Calculated properties

Formula & Symmetry & System & Method & Remark & Calculated bandgap energy [eV] \\
\hline
Ce3NiSi3 & Imm2 & - & HSE06 & - & 0.0 \\
K3SbO4 & P-43n & -1.5% biaxial strain in the (001) plane & HSE06 & - & 4.4 \\
K5O2Br & Cmcm & - & HSE06 & - & 2.0 \\
SrCaAl2Si2O8F2 & C2 & - & HSE06 & - & 7.2 \\
Mn4Se2S3 & C2/m & - & HSE06 & - & 0.0 \\
CeIr2Sn2 & P4/nmm & (100) surface plane, t_film = 6.6 Å & PBEsol+SOC & doubtful & 0.0 \\
Li2MgHfO4 & I-4m2 & - & HSE06 & - & 5.2 \\
SrIr2Al9 & I41/amd & - & r2SCAN & - & 0.0 \\